At the PBEsol level, LaPtAs (#109) shows a volume of the unit cell (12 atoms) of 265.0 Å³ and a volume per atom of 22.08 Å³.
According to r2SCAN, SrZn<sub>2</sub>AsN (#63) has a unit cell volume (Z = 4) of 350.8 Å³.